Computed values

jamesonite (Pb<sub>4</sub>FeSb<sub>6</sub>S<sub>14</sub>) by r2SCAN meta-GGA → electron occupation of the 6s subshell per lead atom 2.0, normalized first moment of the occupied Pb 6s projected density of states about the VBM -7.82 eV, electron occupation of the 6p subshell per lead atom 1.5, electron occupation of the 3d subshell per iron atom 6.3, normalized first moment of the occupied Fe 3d projected density of states about the VBM -2.99 eV, electron occupation of the 5s subshell per antimony atom 1.8
K<sub>3</sub>CeP<sub>2</sub> [Ibam] by r²SCAN+rVV10 → electron occupation of the 3p subshell per potassium atom 6.0, normalized first moment of the occupied K 3p projected density of states about the VBM -15.39 eV, electron occupation of the 5d subshell per cerium atom 2.1, electron occupation of the 4f subshell per cerium atom 1.2, normalized first moment of the occupied Ce 4f projected density of states about the VBM -0.19 eV, electron occupation of the 3p subshell per phosphorus atom 4.3
Zr<sub>5</sub>Bi<sub>3</sub>N [P6<sub>3</sub>/mcm] by r2SCAN meta-GGA → electron occupation of the 2p subshell per nitrogen atom 4.1, N 2p-band center vs. E<sub>F</sub> (occupied states) -4.88 eV
Hf4RhIn [P4/mmm] by r2SCAN meta-GGA → electron occupation of the 5p subshell per indium atom 2.3, In 5p-band center vs. E<sub>F</sub> (occupied states) -3.08 eV
BaAu3Al4 [P4/mmm] by r2SCAN meta-GGA → electron occupation of the 5p subshell per barium atom 6.0, Ba 5p-band center vs. E<sub>F</sub> (occupied states) -13.34 eV, electron occupation of the 5d subshell per gold atom 9.6, Au 5d-band center vs. E<sub>F</sub> (occupied states) -5.55 eV, electron occupation of the 3p subshell per aluminum atom 2.3, Al 3p-band center vs. E<sub>F</sub> (occupied states) -3.62 eV
Ba<sub>3</sub>YTe<sub>4</sub> [Cmmm] by r²SCAN+rVV10 → electron occupation of the 5p subshell per barium atom 6.0, Ba 5p-band center vs. E<sub>F</sub> (occupied states) -14.63 eV, electron occupation of the 4d subshell per yttrium atom 2.0, electron occupation of the 5s subshell per tellurium atom 1.8, Te 5s-band center vs. E<sub>F</sub> (occupied states) -11.82 eV, electron occupation of the 5p subshell per tellurium atom 5.2
Cs<sub>2</sub>ZnS<sub>2</sub> [Ibam] by r²SCAN+rVV10 → electron occupation of the 5p subshell per cesium atom 6.0, normalized first moment of the occupied Cs 5p projected density of states about the VBM -8.13 eV, electron occupation of the 3d subshell per zinc atom 10, normalized first moment of the occupied Zn 3d projected density of states about the VBM -5.61 eV, electron occupation of the 3p subshell per sulfur atom 5.3, normalized first moment of the occupied S 3p projected density of states about the VBM -1.20 eV
Sr<sub>6</sub>AuZn [I4/mmm] by r2SCAN meta-GGA → electron occupation of the 5d subshell per gold atom 9.9, Au 5d-band center vs. E<sub>F</sub> (occupied states) -4.39 eV, electron occupation of the 3d subshell per zinc atom 10, Zn 3d-band center vs. E<sub>F</sub> (occupied states) -7.25 eV
MnIr<sub>2</sub>Ga<sub>8</sub> [C2/m] by r2SCAN meta-GGA → electron occupation of the 3d subshell per manganese atom 6.0, Mn 3d-band center vs. E<sub>F</sub> (occupied states) -2.19 eV, electron occupation of the 5d subshell per iridium atom 8.0, Ir 5d-band center vs. E<sub>F</sub> (occupied states) -3.32 eV, electron occupation of the 4s subshell per gallium atom 1.1, Ga 4s-band center vs. E<sub>F</sub> (occupied states) -6.56 eV
CdRhPuO<sub>6</sub> [P-31c] by r²SCAN+U → electron occupation of the 4d subshell per cadmium atom 9.9, normalized first moment of the occupied Cd 4d projected density of states about the VBM -7.14 eV, electron occupation of the 4d subshell per rhodium atom 7.1, normalized first moment of the occupied Rh 4d projected density of states about the VBM -2.87 eV, electron occupation of the 6d subshell per plutonium atom 1.6, normalized first moment of the occupied Pu 6d projected density of states about the VBM -4.72 eV
Na<sub>2</sub>Y<sub>2</sub>ZrSe<sub>6</sub> [C2/m] by r²SCAN+rVV10 → electron occupation of the 4d subshell per yttrium atom 1.8, electron occupation of the 4d subshell per zirconium atom 2.6, electron occupation of the 4p subshell per selenium atom 4.8, normalized first moment of the occupied Se 4p projected density of states about the VBM -1.87 eV
C<sub>10</sub>H<sub>14</sub>Cd<sub>2</sub>Cl<sub>4</sub>CuN<sub>4</sub>O<sub>8</sub> [P-1] by r²SCAN+rVV10 → electron occupation of the 3p subshell per chlorine atom 5.7, normalized first moment of the occupied Cl 3p projected density of states about the VBM -1.96 eV
Sr<sub>2</sub>CaGeO [P4/mmm] by r2SCAN meta-GGA → electron occupation of the 4s subshell per germanium atom 1.7, Ge 4s-band center vs. E<sub>F</sub> (occupied states) -7.77 eV, electron occupation of the 4p subshell per germanium atom 4.4, Ge 4p-band center vs. E<sub>F</sub> (occupied states) -1.59 eV, electron occupation of the 2p subshell per oxygen atom 5.4, O 2p-band center vs. E<sub>F</sub> (occupied states) -5.00 eV
Cu<sub>3</sub>Se<sub>2</sub>S [Cc] by r2SCAN meta-GGA → electron occupation of the 3d subshell per copper atom 9.5, Cu 3d-band center vs. E<sub>F</sub> (occupied states) -2.69 eV, electron occupation of the 4p subshell per selenium atom 4.7, Se 4p-band center vs. E<sub>F</sub> (occupied states) -3.16 eV, electron occupation of the 3p subshell per sulfur atom 4.9, S 3p-band center vs. E<sub>F</sub> (occupied states) -3.68 eV
TlAs<sub>4</sub>O<sub>6</sub>Br [P6/mmm] by r²SCAN+rVV10 → electron occupation of the 6s subshell per thallium atom 2.0, normalized first moment of the occupied Tl 6s projected density of states about the VBM -2.79 eV, electron occupation of the 6p subshell per thallium atom 0.5, normalized first moment of the occupied Tl 6p projected density of states about the VBM -2.83 eV, electron occupation of the 4s subshell per arsenic atom 1.4, normalized first moment of the occupied As 4s projected density of states about the VBM -7.47 eV
NbPtGe [Pnma] by r2SCAN meta-GGA → electron occupation of the 4d subshell per niobium atom 4.3, Nb 4d-band center vs. E<sub>F</sub> (occupied states) -2.67 eV, electron occupation of the 5d subshell per platinum atom 8.9, Pt 5d-band center vs. E<sub>F</sub> (occupied states) -4.54 eV, electron occupation of the 4s subshell per germanium atom 1.3, Ge 4s-band center vs. E<sub>F</sub> (occupied states) -10.41 eV
FeCu<sub>5</sub>Au<sub>6</sub> [Immm] by r2SCAN meta-GGA → electron occupation of the 3d subshell per iron atom 6.6, Fe 3d-band center vs. E<sub>F</sub> (occupied states) -3.30 eV, electron occupation of the 3d subshell per copper atom 9.8, Cu 3d-band center vs. E<sub>F</sub> (occupied states) -2.54 eV, electron occupation of the 5d subshell per gold atom 9.7, Au 5d-band center vs. E<sub>F</sub> (occupied states) -4.85 eV
ThRu<sub>4</sub>Sb<sub>12</sub> [Im-3] by r2SCAN meta-GGA → electron occupation of the 5s subshell per antimony atom 1.6, normalized first moment of the occupied Sb 5s projected density of states about the VBM -9.48 eV, electron occupation of the 5p subshell per antimony atom 3.2, normalized first moment of the occupied Sb 5p projected density of states about the VBM -3.21 eV
H<sub>3</sub>PO<sub>4</sub> (phosphoric acid) [P2<sub>1</sub>/c] by r²SCAN+rVV10 → electron occupation of the 1s subshell per hydrogen atom 0.4, normalized first moment of the occupied H 1s projected density of states about the VBM -7.22 eV, electron occupation of the 3p subshell per phosphorus atom 1.1, normalized first moment of the occupied P 3p projected density of states about the VBM -5.27 eV, electron occupation of the 2p subshell per oxygen atom 5.0, normalized first moment of the occupied O 2p projected density of states about the VBM -2.86 eV
NiAs-type iron mononitride by r2SCAN meta-GGA → electron occupation of the 3d subshell per iron atom 6.2, Fe 3d-band center vs. E<sub>F</sub> (occupied states) -3.94 eV, electron occupation of the 2p subshell per nitrogen atom 4.3, N 2p-band center vs. E<sub>F</sub> (occupied states) -5.16 eV
ZnMnCr<sub>4</sub>S<sub>8</sub> [F-43m] by r2SCAN meta-GGA → electron occupation of the 3p subshell per sulfur atom 4.8, normalized first moment of the occupied S 3p projected density of states about the VBM -3.16 eV
ScRu<sub>2</sub>IrC [P4/mmm] by r2SCAN meta-GGA → electron occupation of the 2p subshell per carbon atom 3.2, C 2p-band center vs. E<sub>F</sub> (occupied states) -6.31 eV
BaMgAg<sub>2</sub>Zn [Imm2] by r2SCAN meta-GGA → electron occupation of the 5p subshell per barium atom 6.0, Ba 5p-band center vs. E<sub>F</sub> (occupied states) -13.88 eV, electron occupation of the 4d subshell per silver atom 9.9, Ag 4d-band center vs. E<sub>F</sub> (occupied states) -5.00 eV, electron occupation of the 3d subshell per zinc atom 10, Zn 3d-band center vs. E<sub>F</sub> (occupied states) -7.45 eV
BaSr<sub>3</sub>Al<sub>8</sub> [R3m] by r2SCAN meta-GGA → electron occupation of the 5p subshell per barium atom 5.9, Ba 5p-band center vs. E<sub>F</sub> (occupied states) -13.51 eV, electron occupation of the 3p subshell per aluminum atom 2.5, Al 3p-band center vs. E<sub>F</sub> (occupied states) -2.42 eV
PrAuSb<sub>2</sub> [P4/nmm] by r²SCAN+rVV10 → electron occupation of the 5d subshell per praseodymium atom 2.4, Pr 5d-band center vs. E<sub>F</sub> (occupied states) -2.65 eV, electron occupation of the 5d subshell per gold atom 9.7, Au 5d-band center vs. E<sub>F</sub> (occupied states) -4.78 eV, electron occupation of the 5s subshell per antimony atom 1.6, Sb 5s-band center vs. E<sub>F</sub> (occupied states) -9.44 eV
Y3NiZn [Fmmm] by r2SCAN meta-GGA → electron occupation of the 4d subshell per yttrium atom 2.3, Y 4d-band center vs. E<sub>F</sub> (occupied states) -1.60 eV, electron occupation of the 3d subshell per nickel atom 8.9, Ni 3d-band center vs. E<sub>F</sub> (occupied states) -2.06 eV, electron occupation of the 3d subshell per zinc atom 9.9, Zn 3d-band center vs. E<sub>F</sub> (occupied states) -7.13 eV
MgSnP2O7 [P21/c] by r2SCAN meta-GGA → electron occupation of the 5s subshell per tin atom 1.7, normalized first moment of the occupied Sn 5s projected density of states about the VBM -3.27 eV, electron occupation of the 5p subshell per tin atom 1.0, normalized first moment of the occupied Sn 5p projected density of states about the VBM -3.88 eV, electron occupation of the 3p subshell per phosphorus atom 1.1, normalized first moment of the occupied P 3p projected density of states about the VBM -6.34 eV
BiInO<sub>3</sub> (bismuth indate) [Pnma] by r2SCAN meta-GGA → electron occupation of the 5p subshell per indium atom 0.7, normalized first moment of the occupied In 5p projected density of states about the VBM -3.79 eV, electron occupation of the 2p subshell per oxygen atom 5.0, normalized first moment of the occupied O 2p projected density of states about the VBM -2.56 eV
Ca<sub>2</sub>PtGeSi<sub>2</sub> [Fmmm] by r2SCAN meta-GGA → electron occupation of the 3p subshell per silicon atom 3.3, Si 3p-band center vs. E<sub>F</sub> (occupied states) -3.07 eV
BaCa<sub>4</sub> [I4/m] by r2SCAN meta-GGA → electron occupation of the 5p subshell per barium atom 6.0, Ba 5p-band center vs. E<sub>F</sub> (occupied states) -14.44 eV
MnFe5Ge3 [P-31m] by r2SCAN meta-GGA → electron occupation of the 3d subshell per manganese atom 5.7, Mn 3d-band center vs. E<sub>F</sub> (occupied states) -2.93 eV, electron occupation of the 3d subshell per iron atom 6.9, Fe 3d-band center vs. E<sub>F</sub> (occupied states) -2.66 eV, electron occupation of the 4s subshell per germanium atom 1.5, Ge 4s-band center vs. E<sub>F</sub> (occupied states) -9.93 eV
La2CdSi2 [P4/mbm] by r2SCAN meta-GGA → electron occupation of the 5d subshell per lanthanum atom 2.3, La 5d-band center vs. E<sub>F</sub> (occupied states) -2.03 eV, electron occupation of the 4f subshell per lanthanum atom 0.1, La 4f-band center vs. E<sub>F</sub> (occupied states) -1.52 eV, electron occupation of the 4d subshell per cadmium atom 9.9, Cd 4d-band center vs. E<sub>F</sub> (occupied states) -8.92 eV